Computed values

formula & method & remark & electron barrier [eV] & hole barrier [eV] \\
\hline
cubic NbN (100)/orthorhombic SrCaSn (100) interface & r2SCAN+rVV10 with HSE06 band edges & this method failed a lab check: a barrier's change between two metals on one substrate & 0.354 & 0.266 \\